Compound & Space group & Functional & Result \\
\hline
UAg2O4 & Cmmm, No. 65 & MS-PBEl & unit cell volume (14 atoms) 240.5 Å³ \\
Ca2N (dicalcium nitride) & R-3m, No. 166 & r²SCAN+D4 & unit-cell volume (hexagonal axes) 213.8 Å³; number of atoms in the cell 9 \\
AgBaSb2 & P4/nmm, No. 129 & r²SCAN & unit-cell volume 249.9 Å³; number of atoms in the cell 8; volume per atom 31.24 Å³ \\
NaNSe3 & R-3c, No. 167 & GGA-PBEsol & volume of the conventional unit cell (hexagonal axes, Z = 6) 774.4 Å³; volume per atom 25.81 Å³ \\
CoSmGe & Pnma, No. 62 & r²SCAN & unit cell volume (12 atoms) 222.2 Å³; volume per atom 18.52 Å³ \\
Bi5MnNd3 & P63/mcm, No. 193 & r²SCAN+rVV10 & unit-cell volume (Z = 2) 516.1 Å³ \\
Nb2C & Pnma & r²SCAN & cell volume V (Z = 4) 168.8 Å³ \\
rock-salt yttrium arsenide & Fm-3m, No. 225 & r²SCAN & volume of the conventional unit cell 197.6 Å³; number of atoms in the cell 8 \\
CuNiLaCa & Amm2, No. 38 & PET-OMat-S (machine-learned potential) & unit cell volume 186.3 Å³; number of formula units Z 2 \\
W2TiN3 & P-6m2, No. 187 & LDA & volume of the unit cell (6 atoms) 57.82 Å³ \\
Cu2RuV & P4/mmm, No. 123 & SOGGA & unit-cell volume 48.44 Å³; number of atoms in the cell 4 \\
Lu2IrHg & Fm-3m & r²SCAN & cell volume 333.3 Å³; number of formula units Z 4 \\
W2Sb3 & C2/m, No. 12 & SOGGA & cell volume V (Z = 4) 411.8 Å³; volume per atom 20.59 Å³ \\
4H-germanium & - & SG4 & unit cell volume (8 atoms) 180.7 Å³ \\
AlTaO4 (aluminum tantalate) & P-6m2, No. 187 & PBE+D3(BJ) & conventional cell volume 135.7 Å³; number of formula units Z 2 \\
CdBaGeTe4 & Ama2, No. 40 & r²SCAN & conventional cell volume (Z = 4) 1053 Å³ \\
Rb2O (rubidium oxide) & R-3m, No. 166 & vdW-DF3-opt2 & cell volume (hexagonal axes, Z = 6) 506.0 Å³ \\
Fe5Co2Pd2Ni & Amm2 & GGA-PBEsol & volume of the unit cell 238.5 Å³; number of atoms in the cell 20; volume per atom 11.92 Å³ \\
CsKPtCl3Br3 & R3m & GGA-PBE & volume of the conventional unit cell (hexagonal axes, 27 atoms) 898.4 Å³ \\
GaAuFe2 & Fm-3m, No. 225 & SevenNet-l3i5 (machine-learned potential) & cell volume 228.2 Å³; number of formula units Z 4 \\
ordered Cd0.25Zn0.75S & P-43m, No. 215 & HSE & volume of the unit cell 170.1 Å³; number of atoms in the cell 8 \\
Al3Cu & C2/m, No. 12 & BLYP & volume of the conventional unit cell (Z = 2) 127.7 Å³ \\
GaAg2BO4 & I-4, No. 82 & r²SCAN & conventional cell volume 179.8 Å³; number of formula units Z 2 \\
TaSi5C3Ge3 & Cm & r²SCAN & volume of the unit cell (Z = 2) 362.5 Å³ \\